monoclinic NiSn [C2/m, No. 12] by DFT (PBEsol) → unit cell volume 258.5 Å³, number of atoms in the cell 16
cubic Li<sub>3</sub>HgN [Pm-3m, No. 221] by r²SCAN+rVV10 → conventional cell volume 65.15 Å³, number of atoms in the cell 5, volume per atom 13.03 Å³
trigonal Mg<sub>4</sub>SnZnO<sub>6</sub> [P-3m1, No. 164] by SevenNet-0+D3(BJ) (machine-learned potential) → unit-cell volume (Z = 1) 124.7 Å³, volume per atom 10.39 Å³
cubic HgIn<sub>2</sub>S<sub>4</sub> [Fd-3m, No. 227] by revPBE → unit cell volume 1380 Å³, number of atoms in the cell 56
chalcopyrite LiGaTe<sub>2</sub> [I-42d, No. 122] by DFT (PBE) → unit-cell volume (Z = 4) 491.5 Å³, volume per atom 30.72 Å³
PbSbO2I [I4mm] by optB86b-vdW → volume of the unit cell (Z = 2) 213.9 Å³, volume per atom 21.39 Å³
monoclinic Zr<sub>2</sub>ReTe<sub>6</sub> [C2/m, No. 12] by rev-vdW-DF2 → unit-cell volume (18 atoms) 500.6 Å³, volume per atom 27.81 Å³
tetragonal TaZnAl [P4/nmm, No. 129] by r²SCAN+SOC → cell volume V (Z = 2) 98.24 Å³
Ti5GaAl4 [P4/mmm] by PET-MAD-S 1.6 (machine-learned potential) → unit cell volume 159.8 Å³, number of formula units Z 1
orthorhombic Pd<sub>2</sub>InSb [Pmma, No. 51] by DFT (PBE) → unit cell volume 156.4 Å³, number of formula units Z 2
monoclinic ScHf<sub>6</sub>N [C2/c, No. 15] by DFT (PBEsol) → cell volume 624.6 Å³, number of atoms in the cell 32
orthorhombic Ca<sub>2</sub>Pt<sub>2</sub>Al [Immm, No. 71] by DFT (r2SCAN) → cell volume V (Z = 2) 212.9 Å³
Pt2B [P63/mmc] by DFT (PBEsol) → volume of the conventional unit cell (6 atoms) 75.32 Å³
monoclinic MoO<sub>2</sub>Cl<sub>2</sub> [C2/m, No. 12] by DFT (r2SCAN) → volume of the conventional unit cell (40 atoms) 882.4 Å³
monoclinic Cu<sub>2</sub>ZnGa<sub>2</sub>S<sub>5</sub> [Cm, No. 8] by DFT (LDA) → unit cell volume 361.7 Å³, number of atoms in the cell 20, volume per atom 18.09 Å³
orthorhombic Mo<sub>2</sub>NbSnS<sub>8</sub> [Amm2, No. 38] by rVV10 → unit cell volume 981.2 Å³, number of atoms in the cell 48